r²SCAN predicts that FeRh₂Pt₈ [C2/m] has an elastic stiffness C11 of 388 GPa, an elastic stiffness C12 of 210 GPa, an elastic stiffness C13 of 155 GPa, an elastic stiffness C22 of 346 GPa, an elastic stiffness C23 of 212 GPa and an elastic stiffness C33 of 393 GPa.

r²SCAN+rVV10 gives ZrHSeCl [R3m] an elastic stiffness C11 of 165 GPa, an elastic stiffness C12 of 45.3 GPa, an elastic stiffness C13 of 8.4 GPa, an elastic stiffness C33 of 39.0 GPa, an elastic stiffness C44 of 9.3 GPa and an elastic stiffness C14 of 1.6 GPa.

r²SCAN gives ZrNb₂Sn [Cmcm] an elastic stiffness C11 of 165 GPa, an elastic stiffness C12 of 108 GPa, an elastic stiffness C13 of 149 GPa, an elastic stiffness C22 of 230 GPa, an elastic stiffness C23 of 96.0 GPa and an elastic stiffness C33 of 157 GPa.

r²SCAN gives Zr₃AgC [Cmcm] an elastic stiffness C44 of 58.4 GPa, an elastic stiffness C55 of 74.1 GPa and an elastic stiffness C66 of 35.5 GPa.

r²SCAN gives RhAsS [P213] an elastic stiffness C11 of 338 GPa, an elastic stiffness C12 of 63.9 GPa and an elastic stiffness C44 of 84.0 GPa.

r²SCAN gives Y2ScHf3N6 [C2/m] an elastic stiffness C44 of 190 GPa, an elastic stiffness C55 of 160 GPa, an elastic stiffness C66 of 158 GPa, an elastic stiffness C15 of 11.1 GPa, an elastic stiffness C25 of -7.2 GPa and an elastic stiffness C35 of -6.8 GPa.

r²SCAN+rVV10 gives Au₂SnBi [Pmmn] an elastic stiffness C44 of 23.2 GPa, an elastic stiffness C55 of 10.2 GPa and an elastic stiffness C66 of 27.7 GPa.

r²SCAN gives Y₆SnP₂Se₃ [C2/m] an elastic stiffness C11 of 167 GPa, an elastic stiffness C12 of 29.0 GPa, an elastic stiffness C13 of 31.4 GPa, an elastic stiffness C22 of 134 GPa, an elastic stiffness C23 of 65.9 GPa and an elastic stiffness C33 of 133 GPa.

r²SCAN gives Cr2Pt9Ga [P4/mmm] an elastic stiffness C11 of 330 GPa, an elastic stiffness C12 of 193 GPa, an elastic stiffness C13 of 192 GPa, an elastic stiffness C33 of 330 GPa, an elastic stiffness C44 of 96.1 GPa and an elastic stiffness C66 of 101 GPa.

r²SCAN+U gives Fe2CrO5 [C2/c] an elastic stiffness C11 of 302 GPa, an elastic stiffness C12 of 141 GPa, an elastic stiffness C13 of 162 GPa, an elastic stiffness C22 of 337 GPa, an elastic stiffness C23 of 128 GPa and an elastic stiffness C33 of 351 GPa.

r²SCAN+U gives MnH₂CPO₆ [C2/m] an elastic stiffness C11 of 75.4 GPa, an elastic stiffness C12 of 41.2 GPa, an elastic stiffness C13 of 40.8 GPa, an elastic stiffness C22 of 101 GPa, an elastic stiffness C23 of 54.2 GPa and an elastic stiffness C33 of 113 GPa.

r²SCAN gives Sc₆Bi₂SbSe₃ [C2/m] an elastic stiffness C46 of -9.9 GPa.

r²SCAN+rVV10 predicts that InSCl [P2₁/c] has an elastic stiffness C46 of -9.1 GPa.

r²SCAN gives Ba2AgSn2 [C2/m] an elastic stiffness C46 of -1.4 GPa.

r²SCAN gives Ag2Nb4O11 [R-3c] (remark: elastically unstable) an elastic stiffness C11 of 193 GPa, an elastic stiffness C12 of 209 GPa, an elastic stiffness C13 of 105 GPa, an elastic stiffness C33 of 308 GPa, an elastic stiffness C44 of 73.4 GPa and an elastic stiffness C14 of -6.0 GPa.

r²SCAN+U gives BaSr₄Fe₅O₁₅ [Cmmm] an elastic stiffness C44 of 112 GPa, an elastic stiffness C55 of 112 GPa and an elastic stiffness C66 of 84.7 GPa.

r²SCAN+rVV10 gives BaCaMgSe₃ [Cmcm] (remark: elastically unstable) an elastic stiffness C44 of -4.1 GPa, an elastic stiffness C55 of 30.1 GPa and an elastic stiffness C66 of 33.8 GPa.

r²SCAN+rVV10 gives C₄H₁₀N₁₆O₈ [P-1] an elastic stiffness C44 of 8.3 GPa, an elastic stiffness C55 of 9.7 GPa, an elastic stiffness C66 of 2.7 GPa, an elastic stiffness C14 of 2.2 GPa, an elastic stiffness C15 of 1.2 GPa and an elastic stiffness C16 of -2.0 GPa.

r²SCAN gives Y2CoGa [P21/m] an elastic stiffness C44 of 38.6 GPa, an elastic stiffness C55 of 26.4 GPa, an elastic stiffness C66 of 21.9 GPa, an elastic stiffness C15 of 4.7 GPa, an elastic stiffness C25 of 3.3 GPa and an elastic stiffness C35 of -11.9 GPa.

r²SCAN predicts that Nb₄Mo₃Rh [Pmmm] has an elastic stiffness C44 of 135 GPa, an elastic stiffness C55 of 58.9 GPa and an elastic stiffness C66 of 68.5 GPa.

r²SCAN predicts that NbPd₅ [Cmmm] has an elastic stiffness C11 of 272 GPa, an elastic stiffness C12 of 162 GPa, an elastic stiffness C13 of 157 GPa, an elastic stiffness C22 of 268 GPa, an elastic stiffness C23 of 155 GPa and an elastic stiffness C33 of 275 GPa.

r²SCAN gives MgAl₄O₇ [C2/c] an elastic stiffness C11 of 220 GPa, an elastic stiffness C12 of 84.1 GPa, an elastic stiffness C13 of 90.5 GPa, an elastic stiffness C22 of 235 GPa, an elastic stiffness C23 of 118 GPa and an elastic stiffness C33 of 230 GPa.

r²SCAN+U gives CoFeF₆ [P-1] an elastic stiffness C44 of 55.6 GPa, an elastic stiffness C55 of 46.7 GPa, an elastic stiffness C66 of 21.7 GPa, an elastic stiffness C14 of -30.3 GPa, an elastic stiffness C15 of -4.7 GPa and an elastic stiffness C16 of 2.7 GPa.

r²SCAN predicts that CsAs₄F₁₃ [I-4] has an elastic stiffness C11 of 21.4 GPa, an elastic stiffness C12 of 9.7 GPa, an elastic stiffness C13 of 12.8 GPa, an elastic stiffness C33 of 30.6 GPa, an elastic stiffness C44 of 8.3 GPa and an elastic stiffness C66 of 5.4 GPa.